Calculated properties

With revTPSS, we obtain for half-Heusler TiCoSb (space group F-43m, no. 216) a conventional cell volume of 197.2 Å³ and a number of formula units Z of 4.

Calculations on TlInPd2F6 (space group Fm-3m, no. 225) with SevenNet-0 (machine-learned potential) yield a volume of the unit cell (40 atoms) of 648.1 Å³.

With PBEsol, we obtain for Pb7MnZr8O24 (space group Pm, no. 6) a unit-cell volume (Z = 1) of 554.0 Å³.

Calculations on YO (space group R-3m, no. 166) with SevenNet-0 (machine-learned potential) yield a unit-cell volume (hexagonal axes) of 221.7 Å³ and a number of atoms in the cell of 12.

Calculations on GaGe14VO32 (space group Cm, no. 8) with r²SCAN+rVV10 yield a unit cell volume of 895.7 Å³ and a number of formula units Z of 2.

Calculations on Ca8AgAu3 (space group P422, no. 89) with N12 yield a cell volume (Z = 1) of 352.3 Å³.

With r2SCAN, we obtain for In7Ge2 (space group P-31m, no. 162) a unit-cell volume of 222.8 Å³, a number of formula units Z of 1 and a volume per atom of 24.75 Å³.

Calculations on ZnGa2Se3Te (space group C2, no. 5) with PBEsol yield a cell volume of 705.2 Å³ and a number of formula units Z of 4.

With r2SCAN, we obtain for CaMnC (space group P4/nmm, no. 129) a unit-cell volume of 98.28 Å³, a number of atoms in the cell of 6 and a volume per atom of 16.38 Å³.

With PBEsol, we obtain for LiLaGe2 (space group Pnma) a unit-cell volume (Z = 4) of 334.0 Å³.

Calculations on IrSi (space group Pm-3m, no. 221) with WC yield a unit cell volume of 26.57 Å³, a number of formula units Z of 1 and a volume per atom of 13.29 Å³.

Calculations on NbW2Mo (space group Fm-3m, no. 225) with PET-MAD-S 1.6 (machine-learned potential) yield a unit cell volume of 261.8 Å³ and a number of formula units Z of 4.

With HSE06, we obtain for Ti3Bi2 (space group R-3m, no. 166) a unit cell volume (hexagonal axes, Z = 6) of 628.5 Å³.

Calculations on Sc2ZrO5 (space group P21/c, no. 14) with r2SCAN yield a cell volume V of 432.0 Å³ and a number of formula units Z of 4.

With LDA, we obtain for Rb4I7Cl (space group Amm2, no. 38) a cell volume V of 1015 Å³ and a number of formula units Z of 2.

Calculations on Na2CdO2 (space group Cc, no. 9) with HSE06 yield a conventional cell volume (20 atoms) of 297.8 Å³.